First-principles data

Within r²SCAN+rVV10, a tungsten disulfide/platinum ditelluride heterobilayer is found to have an interface binding energy of 15.9 meV/Å^2, a d$_{interlayer}$ of 3.59 Å and an interface dipole Δ of 0.0310 eV.
a titanium nitride bromide/ZnPS$_{3}$ heterobilayer was studied in r²SCAN+rVV10, where its interface binding energy equals 12.01 meV/Å^2, its d$_{interlayer}$ equals 3.525 Å and its interface dipole Δ equals -0.013 eV.
a Mo$_{0.25}$W$_{0.75}$Se$_{2}$/tin diselenide heterobilayer was studied in r²SCAN+rVV10, where its interface binding energy equals 15.11 meV/Å^2, its d$_{interlayer}$ equals 3.512 Å and its interface dipole Δ equals -0.021 eV.
Within r²SCAN+rVV10, Mo0.5W0.5Se2 on PtSTe is found to have an interface binding energy of 16.0 meV/Å^2, a d$_{interlayer}$ of 3.69 Å and an interface dipole Δ of 0.0773 eV.
Within r²SCAN+rVV10, a bismuth oxybromide/WSi$_{2}$N$_{4}$ heterobilayer is found to have an interface binding energy of 15.81 meV/Å^2, a d$_{interlayer}$ of 3.386 Å and an interface dipole Δ of 0.027 eV.
Within r²SCAN+rVV10, a bismuth oxyiodide/tin monosulfide heterobilayer is found to have an interface binding energy of 14.1 meV/Å^2, a d$_{interlayer}$ of 3.60 Å and an interface dipole Δ of -0.0629 eV.
SiH on PbI2 was studied in r²SCAN+rVV10, where its interface binding energy equals 6.62 meV/Å^2, its d$_{interlayer}$ equals 2.89 Å and its interface dipole Δ equals 0.0179 eV.
Within r²SCAN+rVV10, a MoSeTe/bismuth triiodide heterobilayer is found to have an interface binding energy of 12.24 meV/Å^2, a d$_{interlayer}$ of 3.858 Å and an interface dipole Δ of -0.004 eV.